DFT results

When YScO2(O2) in Cm is calculated with G₀W₀@r²SCAN, the theoretical minimum direct G0W0 band gap without excitonic effects is 6.35 eV.